Calculated properties

At the r2SCAN+DMFT at 600 K with a fixed double counting level, cubic Ru2MnV in Fm-3m (double counting: fixed, bands: r2scan, kelvin: 600) shows a magnetic ions' share of the states at the poorer edge of the gap by DMFT, taken as 0 if there is no gap or a wide band sets it of 0.00 %.
According to r2SCAN+DMFT at 600 K with J = 0.9 eV and a fixed double counting, TiCrMnC in P4/nmm (j: 0.9, double counting: fixed, bands: r2scan, kelvin: 600) has a magnetic ions' share of the states at the poorer edge of the gap by DMFT, taken as 0 if there is no gap or a wide band sets it of 0.00 %.
According to PBEsol+DMFT at 600 K with a fixed double counting, tetragonal AuPd6CoSe4S4 in P-4 (double counting: fixed, bands: pbesol, kelvin: 600) has a magnetic ions' share of the states at the poorer edge of the gap by DMFT, taken as 0 if there is no gap or a wide band sets it of 0.00 %.
According to r2SCAN+DMFT at 600 K with J = 0.95 eV and a fixed double counting, hexagonal Os3Mn in P63/mmc (j: 0.95, double counting: fixed, bands: r2scan, kelvin: 600) has a magnetic ions' share of the states at the poorer edge of the gap by DMFT, taken as 0 if there is no gap or a wide band sets it of 0.00 %.
At the PBEsol+DMFT at 600 K with a fixed double counting level, tetragonal Mn2SiB2 in P4/mbm shows a magnetic ions' share of the states at the poorer edge of the gap by DMFT, taken as 0 if there is no gap or a wide band sets it of 0.00 %.
According to PBEsol+DMFT at 600 K with a fixed double counting, rhombohedral NiMn3Y2 in R-3m (double counting: fixed, bands: pbesol, kelvin: 600) has a magnetic ions' share of the states at the poorer edge of the gap by DMFT, taken as 0 if there is no gap or a wide band sets it of 0.00 %.
According to r2SCAN+DMFT at 600 K with a fixed double counting, orthorhombic Mn8Si2B3 in Pmmn has a magnetic ions' share of the states at the poorer edge of the gap by DMFT, taken as 0 if there is no gap or a wide band sets it of 0.00 %.
According to PBEsol+DMFT at 600 K, monoclinic AlMn2NiLi2O8 in C2/m (double counting: following, bands: pbesol, kelvin: 600) has a magnetic ions' share of the states at the poorer edge of the gap by DMFT, taken as 0 if there is no gap or a wide band sets it of 42 %.
At the PBEsol+DMFT at 600 K with a fixed double counting level, tetragonal InNiPt2 in P4/mmm (double counting: fixed, kelvin: 600) shows a magnetic ions' share of the states at the poorer edge of the gap by DMFT, taken as 0 if there is no gap or a wide band sets it of 0.00 %.
According to PBEsol+DMFT at 600 K with a fixed double counting, hexagonal AuCr2C in P63/mmc (double counting: fixed, bands: pbesol, kelvin: 600) has a magnetic ions' share of the states at the poorer edge of the gap by DMFT, taken as 0 if there is no gap or a wide band sets it of 0.00 %.
According to PBEsol+DMFT at 600 K, ScTi5N6 in C2/m has a magnetic ions' share of the states at the poorer edge of the gap by DMFT, taken as 0 if there is no gap or a wide band sets it of 0.00 %.
According to r2SCAN+DMFT at 600 K with a fixed double counting, cubic Cr4Li27N16 in I-43m (double counting: fixed, bands: r2scan, kelvin: 600) has a magnetic ions' share of the states at the poorer edge of the gap by DMFT, taken as 0 if there is no gap or a wide band sets it of 0.00 %.